Compound & Space group & Method & Calculated band gap [eV] \\
\hline
Na$_{2}$GdF$_{6}$ & P321 & DFT (r2SCAN) & 0.05 \\
BaMgTaN$_{3}$ & Cmcm & GW (G0W0@r²SCAN) & 2.79 \\
C$_{7}$H$_{6}$F$_{2}$ & P2$_{1}$/c & hybrid DFT (HSE06) & 5.31 \\
ScCu$_{2}$ & I4/mmm & DFT (r2SCAN) & 0.00 \\
GeSb$_{2}$S$_{4}$ & R$\bar{3}$m & r²SCAN+rVV10 & 0.58 \\
Ba$_{5}$SrLa$_{2}$Fe$_{4}$O$_{15}$ & Cc & r²SCAN+U & 2.85 \\
rocksalt PbPo & - & HSE06+D3 & 0.51 \\
Sr$_{2}$MgCl$_{6}$ & P2$_{1}$/c & hybrid DFT (HSE06) & 6.97 \\